{"compound": "PtGaAl4(110) slab", "space_group": "I41/amd, #141", "system": "10.5 Å slab", "method": "r2SCAN+SOC", "work function [eV]": 4.56}
{"compound": "Ru2Ir2Co", "space_group": "R3m", "system": "(11-20) surface, 8.0 Å film", "method": "GGA-PBEsol", "work function [eV]": 4.65}
{"compound": "V2Mo13(1-21) slab", "space_group": "P-1, #2", "method": "r2SCAN meta-GGA", "work function [eV]": 4.54}
{"compound": "V3Mo2B12(0001) slab", "space_group": "P6/mmm, #191", "method": "r2SCAN meta-GGA", "work function [eV]": 6.09}
{"compound": "MgAgBi", "space_group": "P4/nmm", "system": "(001) surface, 13.7 Å film", "method": "HSE06 hybrid DFT", "work function [eV]": 3.82}
{"compound": "Fe10Al6B(21-30) slab", "space_group": "P-31m, #162", "method": "r2SCAN meta-GGA", "work function [eV]": 4.39}
{"compound": "Fe6Si(10-11) slab", "space_group": "R-3m, #166", "system": "top layer Fe, then Fe and Si", "method": "r2SCAN meta-GGA", "work function [eV]": 3.86}
{"compound": "YAgSi(10-10) slab", "space_group": "P-62m, #189", "system": "top layer Ag, then Si", "method": "r2SCAN meta-GGA", "work function [eV]": 4.04}